Formula	Space group	Theory	Result
RaSn3S4	Pm	r2SCAN+rVV10	hull distance 57 meV per atom; cohesive energy Ec 3.99 eV/atom; theoretical density 5.40 g/cc; formation enthalpy with spin-orbit coupling -0.941 eV/atom
CsHg2VCl8	No. 2	r2SCAN+rVV10	energy separation to the next valence band of the same spin 0.07 eV